{"formula": "TiPdAl", "sg": "No. 63", "xc": "GGA-PBE", "formation energy per atom [eV atom⁻¹]": -0.6}
{"formula": "KTlCuCl3", "sg": "No. 63", "xc": "rev-vdW-DF2", "formation energy per atom [eV atom⁻¹]": -1.3}
{"formula": "trogtalite (cobalt diselenide)", "xc": "GGA-PBE", "formation energy per atom [eV atom⁻¹]": -0.3, "lab value": "formation enthalpy = -105.5 kJ/mol (298.15 K, selected mean of calorimetric and electrochemical cell values)"}
{"formula": "Na2BiInS4", "sg": "No. 13", "xc": "r2SCAN meta-GGA", "formation energy per atom [eV atom⁻¹]": -0.9}
{"formula": "AgMoO2(AsO4)", "sg": "Pca21", "xc": "r2SCANh", "formation energy per atom [eV atom⁻¹]": -1.4}
{"formula": "Y2ScAlN4", "sg": "No. 166", "xc": "PET-OMAD-S (machine-learned potential)", "formation energy per atom [eV atom⁻¹]": -1.7}
{"formula": "GdGaAl", "sg": "No. 62", "xc": "r2SCAN meta-GGA", "formation energy per atom [eV atom⁻¹]": -0.6}
{"formula": "CuAl3P2Se2", "sg": "No. 115", "xc": "r2SCAN+rVV10", "formation energy per atom [eV atom⁻¹]": -0.7}
{"formula": "BaHfAlP3", "sg": "No. 63", "xc": "r2SCAN+rVV10", "formation energy per atom [eV atom⁻¹]": -1.2}
{"formula": "BaRhSi", "sg": "No. 198", "xc": "optB86b-vdW", "formation energy per atom [eV atom⁻¹]": -0.7}
{"formula": "Na2ZnSnO4", "sg": "No. 10", "xc": "r2SCAN meta-GGA", "formation energy per atom [eV atom⁻¹]": -1.8}
{"formula": "Cs2Tl2V2O7", "sg": "No. 166", "xc": "r2SCAN meta-GGA", "formation energy per atom [eV atom⁻¹]": -2.2}
{"formula": "NaAlSe2", "sg": "I-42d", "xc": "HSE06 hybrid DFT", "formation energy per atom [eV atom⁻¹]": -1.2}
{"formula": "scandium trifluoride", "sg": "No. 127", "xc": "r2SCAN meta-GGA", "formation energy per atom [eV atom⁻¹]": -4.3, "lab value": "ScF3 (Pm-3m): formation enthalpy = -4.2214 eV/atom (298 K)"}
{"formula": "WMoSi4", "sg": "P4/mmm", "xc": "rSCAN", "remark": "doubtful: it includes the strain energy of another functional's geometry", "formation energy per atom [eV atom⁻¹]": -0.4}
{"formula": "Sc6TiIn", "sg": "P-6m2", "xc": "GGA-PBE", "formation energy per atom [eV atom⁻¹]": -0.1}
{"formula": "Li6MgO4", "sg": "No. 137", "xc": "r2SCAN meta-GGA", "formation energy per atom [eV atom⁻¹]": -2.1}
{"formula": "Ag2Pb3Bi", "sg": "No. 42", "xc": "r2SCAN meta-GGA", "formation energy per atom [eV atom⁻¹]": 0.0}
{"formula": "Tl2HgI4", "sg": "No. 227", "xc": "r2SCAN+rVV10", "formation energy per atom [eV atom⁻¹]": -0.5}
{"formula": "BaPt3", "sg": "I41/amd", "xc": "r2SCAN meta-GGA", "formation energy per atom [eV atom⁻¹]": -0.7}
{"formula": "HBO2", "sg": "Cc", "xc": "r2SCAN+rVV10", "formation energy per atom [eV atom⁻¹]": -2.0, "lab value": "HBO2 (phase not stated): formation enthalpy = -794.25 kJ/mol (298.15 K)"}
{"formula": "ThIr3Si2", "sg": "No. 191", "xc": "r2SCAN meta-GGA", "formation energy per atom [eV atom⁻¹]": -1.0}
{"formula": "BaReO3Cl3", "sg": "No. 4", "xc": "r2SCAN meta-GGA", "formation energy per atom [eV atom⁻¹]": -2.0}
{"formula": "cesium fluoride", "sg": "No. 194", "xc": "r2SCANh", "formation energy per atom [eV atom⁻¹]": -2.9, "lab value": "CsF (NaCl type, Fm-3m): formation enthalpy = -565.3 kJ/mol, or -2.929 eV/atom (298 K)"}